monoclinic SrTlF5 in C2/c, #15 / DFT-r2SCAN / incompressibility 86 GPa
MnFe3(PO4)4 in Pm / r2SCAN+U / incompressibility 60 GPa
tetragonal Ag4Mg8La in I4/mmm, #139 / DFT-r2SCAN / incompressibility 56 GPa
Bi4AuTe3 in R-3m / r2SCAN+D4 / incompressibility 39 GPa